Simulation summary

At the optB88-vdW level, RuCuAl₂ [Fm3̄m, cubic] shows a N(E) within ~0.2 eV of E_F of 0.413 states/eV per atom and an avg. Fermi velocity v_F of 6.784 10⁵ m/s.
At the r2SCAN meta-GGA level, Hf₄SnSi [P4/mcc, tetragonal] shows an elastic shear modulus of 88.1 GPa, a modulus of elasticity of 217 GPa, a Poisson ratio (ν) of 0.23, a mass density of 11.7 g/cm^3, an incompressibility K of 133 GPa and an A_U of 0.15.
At the DFT (PBEsol) level, Y₂N [R3̄m, rhombohedral] shows a frequency of the lowest Γ-point optical mode (negative values denote imaginary frequencies) of 138.9 cm^-1, a phonon contribution to the basal-plane electrical resistivity at room temperature of 29.61 μΩ·cm, a c-axis ρ_e-ph at room temperature of 99.48 μΩ·cm, a λ_e-ph of 0.386 and a mean free path l_e of conduction electrons at room temperature of 4.358 nm.
According to r2SCAN meta-GGA, Sr₂Pd₂ZnGa [Ibam, orthorhombic] has an absorption cross section per unit volume of a small sphere in water from 400 to 700 nm of 31 μm²/μm³ and an absorption cross section per unit volume of a small sphere in water from 700 to 1350 nm of 4.4 μm²/μm³.
At the r2SCAN+rVV10 with HSE06 band edges level, a W(110) coating on BaWO₄(101) (scheelite structure) shows an n-type barrier height of 1.86 eV.
According to r2SCAN+rVV10, Ru₂Si(001) covered by Sc₂C(011̄1) has a work of separation of 3.27 J/m2, a shortest nearest-neighbor distance across the interface of 2.02 Å and a Φ(Sc₂C) − Φ(Ru₂Si) of -1.55 eV.
According to GFN1-xTB (tight binding), white tin (tin) has a frequency of the lowest Γ-point optical mode (negative values denote imaginary frequencies) of -57.58 cm^-1.
According to r2SCAN+rVV10, C10H13BrN2O4 [P21] has a V_zz(Br) of -4.14 ×10²¹ V/m², an electric field gradient asymmetry η at the bromine nucleus of 0.58, an absolute value of eQV_zz/h at the bromine nucleus of 30.9 MHz and a max. NQR freq. (Br) of 16.3 MHz.